Calculated properties

Sc27GeN24 in P4/mmm, No. 123
functional: DFT (r2SCAN)
total magnetic moment per formula unit: 0.65 μB

CoMn in Pm-3m, No. 221
functional: DFT (LDA)
total magnetic moment per formula unit: 3.97 μB

Au3Mg2K in Cmcm, No. 63
functional: DFT (r2SCAN)
total magnetic moment per formula unit: 0.00 μB

WNpO6 in Pc, No. 7
functional: r²SCAN+U
total magnetic moment per formula unit: 0.00 μB

InCdCl3 in Pnma, No. 62
functional: r²SCAN+rVV10
total magnetic moment per formula unit: 0.00 μB

AgCo2Ti3 in P4/mmm, No. 123
functional: DFT (r2SCAN)
total magnetic moment per formula unit: 2.91 μB

CsAsO3 in Pbcm
functional: hybrid DFT (HSE06)
total magnetic moment per formula unit: 0.00 μB

MgSr4SiTe2Se in P63/mmc, No. 194
functional: r²SCAN+rVV10
total magnetic moment per formula unit: 0.00 μB

Sc3Ge in P42/n, No. 86
functional: DFT (r2SCAN)
total magnetic moment per formula unit: 1.47 μB

ZnLi2Se2 in P3m1, No. 156
functional: DFT (r2SCAN)
total magnetic moment per formula unit: 0.00 μB

Cu2BiO4 in I41/a, No. 88
functional: r²SCAN+U
total magnetic moment per formula unit: 0.00 μB

KOsOCl4 in C2/m
functional: r²SCAN+D3(BJ)
remark: doubtful; other calculations of this phase find no net moment
total magnetic moment per formula unit: 1.00 μB

CdBaPF in P4/nmm, No. 129
functional: r²SCAN+rVV10
total magnetic moment per formula unit: 0.00 μB

CsCl-type CoSi in Pm-3m
functional: DFT (LDA)
total magnetic moment per formula unit: 0.18 μB

Re2B in Fddd, No. 70
functional: DFT (r2SCAN)
total magnetic moment per formula unit: 0.00 μB

Mg2Na2KH7 in I4/mmm, No. 139
functional: rev-vdW-DF2
total magnetic moment per formula unit: 0.00 μB

Co2MnHf2 in Immm, No. 71
functional: DFT (r2SCAN)
total magnetic moment per formula unit: 0.00 μB

Ta3GeC2 in P63/mmc
functional: DFT (r2SCAN)
total magnetic moment per formula unit: 0.00 μB

BaGeTeO6 in P312, No. 149
functional: DFT-PBE
total magnetic moment per formula unit: 0.00 μB

MnCoSb2O6 in C2/c, No. 15
functional: r²SCAN+U
total magnetic moment per formula unit: 0.00 μB

RuGa2O6 in P321, No. 150
functional: DFT (r2SCAN)
total magnetic moment per formula unit: 2.00 μB

FeMn in Cmmm, No. 65
functional: DFT (r2SCAN)
total magnetic moment per formula unit: 0.00 μB

Ir2OsTi in P4/mmm, No. 123
functional: DFT (r2SCAN)
total magnetic moment per formula unit: 0.00 μB

SiS in Pnma, No. 62
functional: vdW-DF-cx
total magnetic moment per formula unit: 0.00 μB

Hf4TlC2Bi3 in P-3m1, No. 164
functional: DFT (r2SCAN)
remark: the magnetic order is undecided
total magnetic moment per formula unit: 0.75 μB

MnCoP in Pnma
functional: DFT-PBEsol
total magnetic moment per formula unit: 2.88 μB

Cu6Mn5Ti13O4 in Cm, No. 8
functional: DFT (r2SCAN)
total magnetic moment per formula unit: 1.90 μB

EuB6 in Pm-3m, No. 221
functional: rVV10
total magnetic moment per formula unit: 6.82 μB

OsW2Ta3 in Cmmm, No. 65
functional: DFT (r2SCAN)
total magnetic moment per formula unit: 0.00 μB

Cu3CrTe2Se2 in Cmm2, No. 35
functional: DFT-PBEsol
remark: another spin order may be lower
total magnetic moment per formula unit: 1.00 μB

Cs2K2Ge3Ta2SiO15 in P1
functional: DFT (r2SCAN)
total magnetic moment per formula unit: 0.00 μB

Y5Hf3N8 in P4/mmm
functional: DFT (r2SCAN)
total magnetic moment per formula unit: 0.00 μB